Q: What does r2SCAN give for Ga2MgPdSc4 in R-3m, #166?
A: The field gradient Vzz (Mg) is -0.51 ×10²¹ V/m², the field gradient's asymmetry (Mg) is 0.00, the quadrupole coupling size (Mg) is 2.45 MHz, the highest NQR line (Mg) is 0.736 MHz, the field gradient Vzz (Pd) is 5.52 ×10²¹ V/m² and the field gradient's asymmetry (Pd) is 0.00.

Task: estimate the r2SCAN+rVV10 result for Cl15MnZr6 in Im-3m, #229.
Answer: field gradient Vzz (Mn) -12.4 ×10²¹ V/m², field gradient's asymmetry (Mn) 0.00, quadrupole coupling size (Mn) 99.3 MHz, highest NQR line (Mn) 29.8 MHz, field gradient Vzz (Zr) -5.41 ×10²¹ V/m² and field gradient's asymmetry (Zr) 0.00

Task: estimate the r2SCAN result for CoMn3Ta2 in R-3m, #166.
Answer: field gradient Vzz (Ta) -4.01 ×10²¹ V/m², field gradient's asymmetry (Ta) 0.00, quadrupole coupling size (Ta) 307 MHz, highest NQR line (Ta) 65.9 MHz, field gradient Vzz (Mn) -3.15 ×10²¹ V/m² and field gradient's asymmetry (Mn) 0.12

Q: What does r2SCAN+rVV10 give for Fe2FrSe3 in Cmcm, #63?
A: The field gradient Vzz (Fr) is -4.45 ×10²¹ V/m², the field gradient's asymmetry (Fr) is 0.63, the field gradient Vzz (Fe) is 3.40 ×10²¹ V/m² and the field gradient's asymmetry (Fe) is 0.76.

Q: What does r2SCAN give for Ag2AlSc2 in Cmmm, #65?
A: The field gradient Vzz (Al) is 1.97 ×10²¹ V/m², the field gradient's asymmetry (Al) is 0.28, the quadrupole coupling size (Al) is 6.97 MHz and the highest NQR line (Al) is 2.06 MHz.

Task: estimate the r2SCAN result for AlSb3V12 in Pmmm, #47.
Answer: field gradient Vzz (Al) -0.44 ×10²¹ V/m², field gradient's asymmetry (Al) 0.20, quadrupole coupling size (Al) 1.55 MHz and highest NQR line (Al) 0.460 MHz

Task: estimate the r2SCAN result for HfNi2Si3 in I4/mmm, #139.
Answer: field gradient Vzz (Hf) 3.83 ×10²¹ V/m², field gradient's asymmetry (Hf) 0.00, quadrupole coupling size (Hf) 312 MHz and highest NQR line (Hf) 66.9 MHz

Task: estimate the r2SCAN+rVV10 result for AsBaSn in P4/nmm, #129.
Answer: field gradient Vzz (Ba) 10.5 ×10²¹ V/m², field gradient's asymmetry (Ba) 0.00, quadrupole coupling size (Ba) 59.9 MHz, highest NQR line (Ba) 29.9 MHz, field gradient Vzz (Sn) -22.9 ×10²¹ V/m² and field gradient's asymmetry (Sn) 0.00